DFT results

Within r²SCAN+U+rVV10, CrTlK$_2$Cl$_8$ (P2/m, #10) is found to have a magnetisation of 0.11 T.